Simulation summary

Mg4Pd5Bi4 (R3m) by r2SCAN => avg. Im ε$_{inter}$ for λ from 800 to 2500 nm 19
HfPdIn (P-62m) by r2SCAN => avg. Im ε$_{inter}$ for λ from 800 to 2500 nm 25